First-principles data

| Formula | Space group | System | lab value | Functional | Result |
|---|---|---|---|---|---|
| NpBe₂RbCl₈ | R-3, #148 | - | - | HSE06 | calculated Eg^dir 3.89 eV |
| Rh₃Pa₃Sb₄ | I-43d, #220 | vacant antimony site (Va_Sb) | - | HSE06 | ε(2+/+) − Ev 0.34 eV; Ec − ε(2+/+) 0.57 eV |
| CaGaO₄B | Ccc2, #37 | hydrogen in an interstitial position (Hᵢ) | - | HSE06 | ε(+/-) − Ev 4.49 eV; Ec − ε(+/-) 1.36 eV |
| F-43m AlAs(110) on R-3 CrBr3(0001) | - | - | - | r2SCAN+rVV10 with HSE06 band edges | hole barrier from AlAs into CrBr₃ 1.77 eV; electron barrier from CrBr₃ into AlAs 0.75 eV |
| Ta₂MgB₆ | P6/mmm, #191 | - | - | r2SCAN | interband contribution to ε2 at 3 eV 14; interband contribution to ε2 at 5 eV 9.3 |
| alpha-silver gallium oxide | - | - | band gap = 2.38 eV (α, delafossite) | vdW-DF2 | calculated energy gap 0.80 eV |
| AlYb₂SbO₆ | I4/m, #87 | - | - | r2SCAN | total spin magnetic moment with spin-orbit coupling 0.11 μB per formula unit |
| Rh₆MgSb₄ | P-6m2, #187 | - | - | r2SCAN | unscreened free-electron (Drude) plasma energy 2.96 eV; smallest principal value of unscreened ħω_p 2.80 eV; lowest-energy plasmon 19.35 eV; solar absorptance αs (opaque) 48 %; luminous transmittance of a 10 nm thick film 25 %; spectral width of the indefinite-permittivity range 0.00 eV |
| 1T-molybdenum disulfide | - | P = 2 GPa | - | WC | DOS within ~0.2 eV of EF 0.448 states/eV per atom; Fermi velocity averaged over the Fermi surface 3.871 10⁵ m/s |
| yavapaiite-type BaGe(PO4)2 | C2/m | F on O's site, site 4i at 0.32 0 0.88, in the growth that favours it most | - | r2SCAN with HSE06 band edges | ΔHf (EF = E_VBM + Eg/2) 0.64 eV |
| PtK₂S₂ | Cmc2₁, #36 | P = 2 GPa | - | r2SCAN | lowest ω_opt(Γ) (< 0 if imaginary) 23.17 cm⁻¹; mean high-frequency relative permittivity 4.940; static refractive index n(0) averaged over directions 2.223 |
| H₅O₂BF₄ | P2₁/c, #14 | - | - | r2SCAN+rVV10 | formation energy relative to the convex hull 0.0 meV atom⁻¹; cohesive energy per atom 4.17 eV atom⁻¹; calculated density 1.96 g/cm^3 |